DFT results

When Cs2PdSb2 in Cmcm is calculated with r²SCAN+rVV10, the bulk-to-shear modulus ratio is 2.17, the speed of sound (longitudinal) is 2.39 km/s, the transverse acoustic velocity is 1.28 km/s, the average sound velocity is 1.43 km/s, the characteristic Debye temperature Θ is 126 K and the κ_L,min is 0.24 W m-1 K-1.

We ran DFT (r2SCAN) on SrYPt4Si4 in P4mm (remark: metallic, and in good metals electrons carry most of the heat) and found that its bulk-to-shear modulus ratio is 3.17, its speed of sound (longitudinal) is 4.49 km/s, its transverse acoustic velocity is 2.12 km/s, its average sound velocity is 2.38 km/s, its characteristic Debye temperature Θ is 272 K and its κ_L,min is 0.71 W m-1 K-1.

When Y2C2S in C2/c is calculated with DFT (r2SCAN) (remark: metallic, and in good metals electrons carry most of the heat), the bulk-to-shear modulus ratio is 1.64, the speed of sound (longitudinal) is 6.23 km/s, the transverse acoustic velocity is 3.62 km/s, the average sound velocity is 4.01 km/s, the characteristic Debye temperature Θ is 463 K and the κ_L,min is 1.1 W m-1 K-1.

When Zr5Si3 (P63/mcm) is measured, the Debye temperature is 434 K (calorimetric, low-temperature specific heat). We ran DFT (r2SCAN) on Zr5Si3 in I4/mcm (remark: metallic, and in good metals electrons carry most of the heat) and found that its bulk-to-shear modulus ratio is 1.63, its speed of sound (longitudinal) is 6.36 km/s, its transverse acoustic velocity is 3.70 km/s, its average sound velocity is 4.10 km/s, its characteristic Debye temperature Θ is 457 K and its κ_L,min is 1.1 W m-1 K-1.

We ran r²SCAN+rVV10 on Rb2KAlAs2 in Ibam and found that its bulk-to-shear modulus ratio is 1.63, its speed of sound (longitudinal) is 3.26 km/s, its transverse acoustic velocity is 1.89 km/s, its average sound velocity is 2.10 km/s, its characteristic Debye temperature Θ is 197 K and its κ_L,min is 0.39 W m-1 K-1.

We ran DFT (r2SCAN) on YPd2In in P63/mmc (remark: metallic, and in good metals electrons carry most of the heat) and found that its bulk-to-shear modulus ratio is 3.17, its speed of sound (longitudinal) is 4.26 km/s, its transverse acoustic velocity is 2.01 km/s, its average sound velocity is 2.26 km/s, its characteristic Debye temperature Θ is 247 K and its κ_L,min is 0.62 W m-1 K-1.

We ran r²SCAN+rVV10 on ZrTeS2 in P21/m and found that its bulk-to-shear modulus ratio is 1.65, its speed of sound (longitudinal) is 3.80 km/s, its transverse acoustic velocity is 2.20 km/s, its average sound velocity is 2.45 km/s, its characteristic Debye temperature Θ is 255 K and its κ_L,min is 0.56 W m-1 K-1.

We ran DFT (r2SCAN) on CaAgGa in Imm2 (remark: metallic, and in good metals electrons carry most of the heat) and found that its bulk-to-shear modulus ratio is 2.06, its speed of sound (longitudinal) is 4.19 km/s, its transverse acoustic velocity is 2.27 km/s, its average sound velocity is 2.54 km/s, its characteristic Debye temperature Θ is 270 K and its κ_L,min is 0.62 W m-1 K-1.